Calculated properties

| Crystal | Symmetry | Theory | Formation energy [eV per atom] |
|---|---|---|---|
| As3NbO7 | C2221 | PBEsol | -1.57 |